DFT results

Task: estimate the r2SCAN+rVV10 and r2SCAN result for As2 Se2 Te1 (#12).
Answer: Fröhlich α (electrons) 0.603, conduction-band polaron binding energy 10 meV and average LO phonon energy 17 meV

Task: estimate the r2SCAN result for HfNb2Ga2 (P4/mbm).
Answer: average QTAIM atomic volume of Hf 16.3 Å^3, average QTAIM atomic volume of Nb 17.5 Å^3 and average QTAIM atomic volume of Ga 17.9 Å^3

Task: estimate the PBEsol result for the Co1 P1 Te1(001) surface (#198) (11.5 Å thick).
Answer: CBM depth below vacuum 4.66 eV

Task: estimate the r2SCAN result for B1 Ge1 O5 Sc1 (#2).
Answer: E_f -2.65 eV/atom

Task: estimate the r2SCAN result for a neutral S vacancy in tetragonal chalcocite (dicopper sulfide) (S-rich).
Answer: E_f (unrelaxed) 3.50 eV and change in total magnetization 0.0 Bohr magnetons

Q: What does r2SCAN+U give for Nb7 O32 Si1 Sn1 V7 (#1)?
A: The volumetric mass density is 5.40 g/cm³ and the formation energy ΔEcp relative to the most competing phases is 76 meV atom⁻¹.

Task: estimate the r2SCAN + spin-orbit coupling result for free holes in Ag1 As1 In2 Te2 (#119) (remark: The undoped crystal's own electrons and holes change the coefficient by 10 μV/K or more up to 10¹⁹ per cm³ at 300 K, up to 10¹⁹ at 600 K and up to 10²⁰ at 900 K, and the second set's often at heavier doping and lower temperature too. Those values, of which some even have their sign reversed, hang on the gap, and on giving electrons and holes the same relaxation time. r2SCAN usually makes a gap too narrow. HSE06 gives these bands a gap of 0.34 eV).
Answer: Seebeck coefficient (1e+18 cm⁻³ doping, 300 K) 52 μV/K, Seebeck coefficient (1e+19 cm⁻³ doping, 300 K) 198 μV/K, Seebeck coefficient (1e+20 cm⁻³ doping, 300 K) 110 μV/K and Seebeck coefficient (1e+21 cm⁻³ doping, 300 K) 54 μV/K

Task: estimate the r2SCAN+rVV10 result for a neutral Bi vacancy in Bi1 Ca1 Cu1 (#194) (Bi-rich).
Answer: E_f 3.47 eV

Task: estimate the HSE06 result for S substituting for P (site 3 of 4) in In5Ga2P4As3 (Cm) (1 in 12).
Answer: calculated largest eigenvalue gap in the neighborhood of the Fermi level 0.280 eV and calculated electronic gap between occupied and empty levels 0.000 eV

Task: estimate the r2SCAN result for Cd2 Cu4 Ge1 Se4 Si1 Te4 (#1).
Answer: electron effective mass 0.07 mₑ

Q: What does r2SCAN+U give for La5 O12 V2 (#5) (remark: the magnetic order is undecided)?
A: The net magnetization is 0.05 μ_B/atom.

Task: estimate the PET-OMat-S (machine-learned potential) result for Ir3 Pt1 Sc4 (#139).
Answer: frequency of the lowest Γ-point optical mode (negative values denote imaginary frequencies) 84.18 1/cm

Task: estimate the r2SCAN result for Ga1 La3 O6 (#36).
Answer: phononic thermal conductivity κph parallel to the crystallographic a axis at 300 K from the BTE at the r2SCAN level 2.97 W/m-K, lattice thermal conductivity along the b axis at 300 K (BTE, r2SCAN) 2.54 W/m-K, r2SCAN BTE lattice thermal conductivity along c at 300 K 4.19 W/m-K, r2SCAN BTE mean free path Λ50 at 50% thermal conductivity accumulation at 300 K 45.7 nm, κL (avg., isotopically pure, 300 K, r2SCAN-BTE) 3.23 W/m-K and proportion of heat-carrying phonon scattering due to four-phonon interactions in an r2SCAN BTE calculation at 300 K 6.0 %

Task: estimate the r2SCAN result for neutral interstitial C in Ca4 Cu3 Zn1 (#25) (32-atom supercell).
Answer: average DOS within approximately ±0.4 eV of the Fermi level 0.541 states/eV per atom

Task: estimate the r2SCAN result for F14 Sr4 Zn3 (#189).
Answer: largest linear electro-optic coefficient 0.41 pm/V, max. electro-optic FOM (n³r) 1.48 pm/V and max. EO figure of merit n³r/εr (εr parallel to the field) 0.12 pm/V

Q: What does PBEsol give for Rh1 Sb1 V1 (#216) (pressurized to 2.5 GPa)?
A: The frequency of the lowest Γ-point optical mode (negative values denote imaginary frequencies) is 207.8 1/cm.